Computed values

With r2SCAN, we obtain for MnO6SrTe (space group #149) a unit cell volume of 121.1 Å³ and a number of formula units Z of 1.
With PBE, we obtain for titanium(IV) oxide (space group #137) a unit cell volume (6 atoms) of 61.22 Å³ and a volume per atom of 10.20 Å³.
Calculations on HfN5Y4 (space group #79) with r2SCAN yield a volume of the conventional unit cell of 277.8 Å³ and a number of atoms in the cell of 20.
Calculations on Al4PAs3 (space group I-42m) with PET-OMAD-S (machine-learned potential) yield a conventional cell volume of 355.9 Å³ and a number of atoms in the cell of 16.
Calculations on ferric niobate (space group #12) with r2SCAN yield a unit cell volume of 305.5 Å³ and a number of formula units Z of 4.
Calculations on Cs5CuO3 (space group P4/mmm) with PBE yield a unit cell volume of 274.1 Å³ and a number of atoms in the cell of 9.
With revPBE+D3, we obtain for monoclinic lead(II) chromate (remark: D3 may have made this false) a cell volume of 360.5 Å³ and a number of formula units Z of 4.
With r2SCAN, we obtain for AuGaSrZn2 (space group #42) a unit cell volume (20 atoms) of 414.3 Å³.
With r2SCAN, we obtain for MgNi2O3 (space group #164) a volume of the unit cell of 54.66 Å³ and a number of atoms in the cell of 6.
With PBEsol, we obtain for MoNb2Si6 (space group #21) a conventional cell volume of 251.9 Å³ and a number of atoms in the cell of 18.
With PBEsol, we obtain for CoNi (space group #164) a cell volume V of 41.45 Å³ and a number of atoms in the cell of 4.
Calculations on AlP3Si (space group #62) with HSE06 yield a cell volume of 352.5 Å³ and a number of formula units Z of 4.